CuMgO2 (Cmme, No. 67) | DFT (r2SCAN) | net magnetization 0.0 μ_B/atom